* Zr4FePdP2 in Pm: PBEsol+DMFT electronic specific-heat coefficient γ 17.960 mJ/(mol K²)
* Zr2GaC in R-3m: DFT (r2SCAN) convex hull distance ΔE_hull 49 meV/atom, cohesive energy 6.28 eV per atom, density of states at the Fermi energy 0.31 per eV per atom, γ_band 2.88 mJ/(mol K²), ρ_calc 6.51 g/cm^3
* Y2Ni3GaSi4 in P-4m2: DFT (r2SCAN) convex hull distance ΔE_hull 8 meV/atom, cohesive energy 5.16 eV per atom, density of states at the Fermi energy 0.30 per eV per atom, γ_band 7.2 mJ/(mol K²), ρ_calc 5.86 g/cm^3
* Ti3FeB7 in Cmcm: DFT (r2SCAN) convex hull distance ΔE_hull 122 meV/atom, cohesive energy 6.48 eV per atom, density of states at the Fermi energy 0.33 per eV per atom, γ_band 8.6 mJ/(mol K²), ρ_calc 4.85 g/cm^3
* LaPt3Sb in I4mm: DFT (r2SCAN) convex hull distance ΔE_hull 78 meV/atom, cohesive energy 5.59 eV per atom, density of states at the Fermi energy 0.52 per eV per atom, γ_band 6.10 mJ/(mol K²), ρ_calc 13.37 g/cm^3, DFT+SOC formation energy -0.850 eV per atom
* HoMn2Si2 in I4/mmm: DFT (r2SCAN) convex hull distance ΔE_hull 0.0 meV/atom, density of states at the Fermi energy 0.37 per eV per atom, γ_band 4.40 mJ/(mol K²), ρ_calc 7.05 g/cm^3, net moment of the non-4f electrons 0.00 μB per formula unit
* Ti8FeSi2 in Immm: DFT (r2SCAN) convex hull distance ΔE_hull 99 meV/atom, cohesive energy 5.01 eV per atom, density of states at the Fermi energy 0.80 per eV per atom, γ_band 20.9 mJ/(mol K²), ρ_calc 4.84 g/cm^3
* ordered LaSb0.2P0.8 in C2/m: r2SCAN+rVV10 convex hull distance ΔE_hull 27 meV/atom, cohesive energy 5.54 eV per atom, density of states at the Fermi energy 0.05 per eV per atom, γ_band 0.24 mJ/(mol K²), ρ_calc 5.38 g/cm^3, DFT+SOC formation energy -1.735 eV per atom
* In2Al2PSb3 in P-4m2: DFT (PBEsol) lowest zone-center optical phonon frequency (negative if imaginary) 40.94 cm-1, orientation-averaged linear thermal expansion coefficient αL(300 K) 4.655 ppm/K, Grüneisen parameter at 300 K 0.570, isobaric heat capacity Cp at T = 300 K 185.68 J/(mol K), entropy at 298.15 K 287.44 J/(mol K)
* MnPd6In in I4mm: DFT (r2SCAN) convex hull distance ΔE_hull 11 meV/atom, cohesive energy 4.20 eV per atom, density of states at the Fermi energy 0.66 per eV per atom, γ_band 12.48 mJ/(mol K²), ρ_calc 10.87 g/cm^3
* half-Heusler TiPtGe in F-43m: first-order quasi-harmonic phonons in HSE06 (with r2SCAN's k-mesh correction) HSE06 bulk modulus (Reuss average) at 300 K 169.4 GPa, HSE06 mean CLTE, 300 K to 1000 K 7.1 ppm/K, αL (directional avg., 300 K, HSE06) 6.7 ppm/K, average Grüneisen parameter at 300 K (HSE06) 1.57, HSE06 isobaric heat capacity at 300 K 69.6 J/(mol K), thermal pressure coefficient γV at 300 K calculated with HSE06 3.44 MPa/K
* PrFe2Ge2 in I4/mmm: DFT (r2SCAN) convex hull distance ΔE_hull 19 meV/atom, density of states at the Fermi energy 0.46 per eV per atom, γ_band 5.45 mJ/(mol K²), ρ_calc 7.41 g/cm^3, net moment of the non-4f electrons 5.39 μB per formula unit
* LiPt2 in Fd-3m: DFT (r2SCAN) convex hull distance ΔE_hull 74 meV/atom, cohesive energy 4.78 eV per atom, density of states at the Fermi energy 0.35 per eV per atom, γ_band 2.49 mJ/(mol K²), ρ_calc 13.13 g/cm^3, DFT+SOC formation energy -0.439 eV per atom
* RuCd6 in Fm-3m: PBEsol+DMFT electronic specific-heat coefficient γ 9.177 mJ/(mol K²)
* amorphous As16Ge11Te73: r2SCAN+rVV10 (remark: a learned potential made the glass) S_vib at T = 300 K 5.82 k_B per atom, vibrational zero-point energy 19.4 meV/atom
* Ba2CaSe3 in P-3m1: PET-OMAD-S (machine-learned potential) entropy at 298.15 K 256.68 J/(mol K)
* Ba2RhOF6 in Cc: DFT (r2SCAN) phonon contribution to the entropy (T = 50 K) 27 J/(mol K), phonon contribution to the entropy (T = 100 K) 86 J/(mol K), phonon contribution to the entropy (T = 200 K) 194 J/(mol K), phonon contribution to the entropy (T = 298 K) 274 J/(mol K), phonon contribution to the entropy (T = 600 K) 434 J/(mol K), phonon contribution to the entropy (T = 1000 K) 558 J/(mol K)
* D022 VPd3, (001) biaxial strain, ε = -1%: PBEsol+DMFT electronic specific-heat coefficient γ 15.196 mJ/(mol K²)
* Gd2Si2O7 in Pnma: DFT (r2SCAN) heat capacity Cv at 50 K 32 J/(mol K), heat capacity Cv at 100 K 82 J/(mol K), heat capacity Cv at 200 K 151 J/(mol K), heat capacity Cv at 298 K 190 J/(mol K), heat capacity Cv at 600 K 243 J/(mol K), heat capacity Cv at 1000 K 262 J/(mol K)
* SrAg9Zn2 in I41/amd: DFT (r2SCAN) convex hull distance ΔE_hull 11 meV/atom, cohesive energy 2.66 eV per atom, density of states at the Fermi energy 0.27 per eV per atom, γ_band 7.6 mJ/(mol K²), ρ_calc 8.68 g/cm^3
* PdAl crystal: DFT (r2SCAN) volumetric change from elements to compound -6.68 %, formation energy (E_form) -180.2 kJ/mol, energy above the convex hull of competing phases -19.4 kJ/mol
* SrMg4Pt in Pmma: DFT (r2SCAN) convex hull distance ΔE_hull 8 meV/atom, cohesive energy 2.83 eV per atom, density of states at the Fermi energy 0.52 per eV per atom, γ_band 7.32 mJ/(mol K²), ρ_calc 4.25 g/cm^3, DFT+SOC formation energy -0.435 eV per atom
* RhPd in I41/amd: PBEsol+DMFT electronic specific-heat coefficient γ 10.232 mJ/(mol K²)
* NbSb2 in I4/mcm: DFT (r2SCAN) convex hull distance ΔE_hull 103 meV/atom, cohesive energy 4.06 eV per atom, density of states at the Fermi energy 0.63 per eV per atom, γ_band 4.44 mJ/(mol K²), ρ_calc 8.38 g/cm^3, DFT+SOC formation energy -0.214 eV per atom [experiment: NbSb2 (monoclinic, C2/m): density = 8.22 g/cm³]
* YbFeO4 in I41/amd: r2SCAN+U convex hull distance ΔE_hull 227 meV/atom, density of states at the Fermi energy 0.07 per eV per atom, γ_band 1.02 mJ/(mol K²), ρ_calc 6.37 g/cm^3, DFT+SOC formation energy -1.985 eV per atom
* LaPdIn2(001) slab in Cmcm, d_slab = 7.5 Å: PBEsol+DMFT electronic specific-heat coefficient γ 7.880 mJ/(mol K²)
* Ag2In8Sn3 in C2/m: DFT (r2SCAN) convex hull distance ΔE_hull 92 meV/atom, cohesive energy 2.61 eV per atom, density of states at the Fermi energy 0.37 per eV per atom, γ_band 11.3 mJ/(mol K²), ρ_calc 7.13 g/cm^3, DFT+SOC formation energy 0.061 eV per atom
* Ca4PtCu3 in Pmm2: DFT (r2SCAN) convex hull distance ΔE_hull 23 meV/atom, cohesive energy 3.57 eV per atom, density of states at the Fermi energy 0.39 per eV per atom, γ_band 7.28 mJ/(mol K²), ρ_calc 4.84 g/cm^3, DFT+SOC formation energy -0.349 eV per atom
* HfZrVS6 in P312: PBEsol+DMFT electronic specific-heat coefficient γ 44.442 mJ/(mol K²)
* Sr2SiO4 in Pnma: r2SCAN, quasi-harmonic to first order, at constant pressure, with the electrons' part, if any CP (r²SCAN, T = 300 K) 131.6 J/(mol K) [experiment: heat capacity = 143.3 J/(mol K) (orthorhombic, 298 K)]
* Mg3Ni4P4 in Immm: DFT (r2SCAN) convex hull distance ΔE_hull 48 meV/atom, cohesive energy 4.00 eV per atom, density of states at the Fermi energy 0.40 per eV per atom, γ_band 10.2 mJ/(mol K²), ρ_calc 4.95 g/cm^3
* CoNi3Cu3 in Cm: PBEsol+DMFT electronic specific-heat coefficient γ 82.18 mJ/(mol K²)